Calculated properties

Crystal; Symmetry; Theory; Result
tetragonal Al1 F4 Rb1; I4/mcm, no. 140; r2SCAN meta-GGA; magnetic moment per formula unit 0.00 μB
trigonal Cs2 F6 Mo1; P-3m1, no. 164; WC+SOC; total magnetic moment per formula unit 1.99 μ_B
AsO2Cl3; P-1; r2SCAN+D4; total spin moment 0.00 μB/formula unit
monoclinic Cr3 Pt4 W1; C2/m, no. 12; r2SCAN meta-GGA; magnetic moment per formula unit 1.79 μB
trigonal Ac2 Br3 Cl1 F2; P3m1, no. 156; r2SCAN+rVV10; total spin moment per formula unit 0.00 μB
perovskite TlMnF3; -; r2SCAN meta-GGA; total magnetic moment per formula unit 0.00 μ_B
monoclinic Hg1 Pt2 S2 Se2; P2/m, no. 10; r2SCAN+rVV10; total spin moment 0.00 μB/formula unit
monoclinic Ca1 F6 Mn2; C2/c, no. 15; r2SCAN meta-GGA; magnetic moment 0.00 μB/formula unit